At the PET-MAD-S 1.6 (machine-learned potential) level, HfZrH4 in Imma (remark: doubtful: it relaxed to a cell whose proportions differ from the given one's by over 8%) shows a unit-cell volume of 431.4 Å³, a number of atoms in the cell of 48 and a volume per atom of 8.988 Å³. According to r²SCAN, orthorhombic Tl2SrO2F4 in #68 has a unit cell volume of 532.4 Å³ and a number of formula units Z of 4. According to vdW-DF-C09, rhombohedral NaIF6 in #148 has a unit cell volume (hexagonal axes, 24 atoms) of 346.3 Å³. At the MS-B86bl level, A15 Nb3Te shows a cell volume V of 144.6 Å³ and a number of formula units Z of 2. At the r²SCAN level, orthorhombic BaPd4P2 (barium palladium phosphide) in #65 shows a unit-cell volume (Z = 2) of 268.8 Å³. According to PBEsol, tetragonal Pb2VO4 (lead vanadium oxide) in #139 has a unit cell volume (Z = 2) of 186.1 Å³. At the PBEsol level, GeO2 in I41/amd shows a conventional cell volume of 126.2 Å³, a number of atoms in the cell of 12 and a volume per atom of 10.51 Å³. At the r2SCAN+rVV10 level, orthorhombic CsVN2 (cesium vanadium nitride) in #64 shows a volume of the unit cell (32 atoms) of 636.8 Å³ and a volume per atom of 19.90 Å³. According to PBEsol, rock-salt RbBr has a cell volume (8 atoms) of 320.4 Å³ and a volume per atom of 40.05 Å³. According to PET-OMat-S (machine-learned potential), rutile HfO2 has a cell volume V (Z = 2) of 76.18 Å³. According to PBEsol, cubic ScNi intermetallic in #221 has a cell volume V (2 atoms) of 30.42 Å³. At the HSE06 level, monoclinic Ti6Al3CN2 in #8 shows a volume of the unit cell (24 atoms) of 316.2 Å³.